Simulation summary

columbite-type SnO2 by rigid-ion Morse (force field) -> cell volume V 142.2 Å³, number of atoms in the cell 12, volume per atom 11.85 Å³
RuSn2 (space group I4/mcm) by r2SCAN -> unit cell volume (12 atoms) 235.5 Å³